[r²SCAN] cubic ZrTiTa2 in F-43m: energy above the convex hull = 114 meV per atom, cohesion energy = 6.46 eV per atom, total density of states (TDOS) at E_F = 1.25 per eV per atom, band value of the electronic specific heat coefficient = 11.76 mJ/(mol K²), density = 10.89 g/cm^3, ΔE_f with SOC = 0.107 eV per atom